DFT results

With r²SCAN, we obtain for monoclinic Rb<sub>4</sub>LiCuO<sub>4</sub> [C2/m, No. 12] a total magnetic moment per formula unit of 0.00 μB.

Calculations on monoclinic Ca<sub>2</sub>AlMoO<sub>6</sub> [P2<sub>1</sub>/c, No. 14] with r²SCAN+U yield a total magnetic moment per formula unit of 1.0 μB.

With HSE06, we obtain for orthorhombic LiFeSnO<sub>4</sub> [Imma, No. 74] a total magnetic moment per formula unit of 0.00 μB.

With r²SCAN, we obtain for orthorhombic TiTa<sub>2</sub>N<sub>4</sub> [Cmcm, No. 63] (remark: the magnetic order is undecided) a total magnetic moment per formula unit of 0.1 μB.

With r²SCAN, we obtain for orthorhombic CrMn<sub>5</sub>N<sub>2</sub> [Cmmm, No. 65] a total magnetic moment per formula unit of 7.05 μB.

Calculations on hexagonal LiNiAl<sub>2</sub> [P6<sub>3</sub>/mmc, No. 194] with r²SCAN yield a total magnetic moment per formula unit of 0.00 μB.

With r²SCAN, we obtain for orthorhombic ThMo<sub>2</sub>O<sub>8</sub> [P2<sub>1</sub>2<sub>1</sub>2<sub>1</sub>, No. 19] a total magnetic moment per formula unit of 0.00 μB.

Calculations on Cu11Au7Si2 [P1] with r²SCAN yield a total magnetic moment per formula unit of 0.00 μB.

With r²SCAN, we obtain for tetragonal Mg<sub>12</sub>GaP<sub>3</sub>N<sub>4</sub> [P4/mmm, No. 123] a total magnetic moment per formula unit of 0.45 μB.

Calculations on cubic AgCo<sub>2</sub>Sn [F-43m, No. 216] with SCAN (remark: another spin order may be lower) yield a total magnetic moment per formula unit of 3.57 μB.

With PBEsol, we obtain for hexagonal K<sub>2</sub>ThCl<sub>6</sub> [P-62m, No. 189] a total magnetic moment per formula unit of 0.00 μB.

With r²SCAN+U, we obtain for Cu4Hf3O8 [R-3m] a total magnetic moment per formula unit of 0.00 μB.

With SOGGA11, we obtain for BaSr2NiO4 [C2/c] (remark: another spin order may be lower) a total magnetic moment per formula unit of 2.0 μB.

With r²SCAN+rVV10, we obtain for trigonal CsInZr<sub>2</sub>O<sub>6</sub> [P-31m, No. 162] a total magnetic moment per formula unit of 0.00 μB.

Calculations on Rb2S [Pnma] with r²SCAN yield a total magnetic moment per formula unit of 0.00 μB.

With rev-vdW-DF2, we obtain for trigonal Li<sub>2</sub>HfF<sub>6</sub> [P-31m, No. 162] a total magnetic moment per formula unit of 0.00 μB.